r2SCAN+DMFT at 600 K predicts that Ruddlesden-Popper Sr3Mo2O7 [I4/mmm] has a DMFT magnetic-ion character of the band-edge states (lesser of the two edge values, 0 if there is no gap or a broad band defines it) of 0.00 %. r2SCAN+DMFT at 600 K with a fixed double counting predicts that monoclinic MnV3C2 [Pc] (double counting: fixed, bands: r2scan, kelvin: 600) has a DMFT magnetic-ion character of the band-edge states (lesser of the two edge values, 0 if there is no gap or a broad band defines it) of 0.00 %. r2SCAN+DMFT at 600 K with a fixed double counting predicts that hexagonal AlMn2TaC2 [P6_3/mmc] (double counting: fixed, bands: r2scan, kelvin: 600) has a DMFT magnetic-ion character of the band-edge states (lesser of the two edge values, 0 if there is no gap or a broad band defines it) of 0.00 %. r2SCAN+DMFT at 600 K with a fixed double counting gives NiPt7 [Fm-3m] a DMFT magnetic-ion character of the band-edge states (lesser of the two edge values, 0 if there is no gap or a broad band defines it) of 0.00 %. PBEsol+DMFT at 600 K with a fixed double counting gives trigonal Nb6NaSe8 [P-3] a DMFT magnetic-ion character of the band-edge states (lesser of the two edge values, 0 if there is no gap or a broad band defines it) of 0.00 %.